Computed values

- OSn₃Ti₅ (P6₃/mcm, no. 193): r2SCAN G-modulus 70 GPa, Young's modulus E 177 GPa
- C₅H₈N₆O (P1̄, no. 2): r2SCAN+rVV10 G-modulus 10.5 GPa, Young's modulus E 26.5 GPa, lateral contraction ratio ν 0.26, crystal density 1.64 g/cm³, bulk modulus B 14.2 GPa, elastic anisotropy (universal index) 9.0
- Cu₂GeHgS₃Te (Cm, no. 8): r2SCAN G-modulus 26.1 GPa, Young's modulus E 69.3 GPa, lateral contraction ratio ν 0.33, crystal density 5.91 g/cm³, bulk modulus B 67.1 GPa, elastic anisotropy (universal index) 0.90
- AsGeSe (Pnna, no. 52): r2SCAN+rVV10 G-modulus 17.2 GPa, Young's modulus E 42.8 GPa, lateral contraction ratio ν 0.24, crystal density 4.88 g/cm³, bulk modulus B 22.3 GPa, elastic anisotropy (universal index) 2.9; vs experimental value: density 5.03 g/cm³ (X-ray density, X-ray diffraction)
- VFePd2 (P4/mmm): r2SCAN G-modulus 89.4 GPa, Young's modulus E 229 GPa, lateral contraction ratio ν 0.28, crystal density 9.46 g/cm³, bulk modulus B 172 GPa, elastic anisotropy (universal index) 0.98
- Ge₂LaPd₅Sr (P4/mmm, no. 123): r2SCAN G-modulus 22.8 GPa, Young's modulus E 63.4 GPa, lateral contraction ratio ν 0.39, crystal density 8.64 g/cm³, bulk modulus B 93.2 GPa, elastic anisotropy (universal index) 0.70
- C₆H₁₈B₁₀O₂ (P1̄, no. 2): r2SCAN+rVV10 G-modulus 6.9 GPa, Young's modulus E 17.2 GPa, lateral contraction ratio ν 0.25, crystal density 1.26 g/cm³, bulk modulus B 11.2 GPa, elastic anisotropy (universal index) 0.47
- CuMnS₄Zn₂ (I4̄2m, no. 121): r2SCAN G-modulus 23.9 GPa, Young's modulus E 64.8 GPa, lateral contraction ratio ν 0.36, crystal density 4.06 g/cm³, bulk modulus B 74.6 GPa, elastic anisotropy (universal index) 1.2
- Ga₄Pd₃SnSr₂ (P4̄m2, no. 115): r2SCAN G-modulus 23.1 GPa, Young's modulus E 63.2 GPa, lateral contraction ratio ν 0.37, crystal density 7.11 g/cm³, bulk modulus B 77.9 GPa, elastic anisotropy (universal index) 0.41
- AgCuGeSe₃ (Cc, no. 9): r2SCAN G-modulus 20.7 GPa, Young's modulus E 55.5 GPa, lateral contraction ratio ν 0.34, crystal density 5.66 g/cm³, bulk modulus B 58.8 GPa, elastic anisotropy (universal index) 0.85
- FeSbTe (P2₁/c, no. 14): r2SCAN G-modulus 63 GPa, Young's modulus E 145 GPa
- TiPdZn6 (P4/mmm): r2SCAN G-modulus 58.6 GPa, Young's modulus E 151 GPa, lateral contraction ratio ν 0.29, crystal density 8.00 g/cm³, bulk modulus B 121 GPa, elastic anisotropy (universal index) 0.69
- La6RhZn5 (Immm): r2SCAN G-modulus 21.2 GPa, Young's modulus E 56.4 GPa, lateral contraction ratio ν 0.33, crystal density 6.78 g/cm³, bulk modulus B 54.6 GPa, elastic anisotropy (universal index) 0.30
- InSc₂Sn₃ (I4₁/amd, no. 141): r2SCAN G-modulus 42.2 GPa, Young's modulus E 105 GPa, lateral contraction ratio ν 0.25, crystal density 6.68 g/cm³, bulk modulus B 69.0 GPa, elastic anisotropy (universal index) 0.48
- PdSiTe₃ (C2/m, no. 12): r2SCAN+rVV10 G-modulus 12.9 GPa, Young's modulus E 32.7 GPa, lateral contraction ratio ν 0.26, crystal density 5.77 g/cm³, bulk modulus B 19.7 GPa, elastic anisotropy (universal index) 3.0
- TlBiNiMnO6 (P-1): r2SCAN+U G-modulus 73 GPa, Young's modulus E 193 GPa